Calculated properties

[GLLB-SC] ScAlTe3 (Cmc21, no. 36): computed offset of the lowest direct bandgap above the fundamental bandgap with the GLLB-SC functional = 0.00 eV
[GLLB-SC] Zn7O6S (R3): computed offset of the lowest direct bandgap above the fundamental bandgap with the GLLB-SC functional = 0.00 eV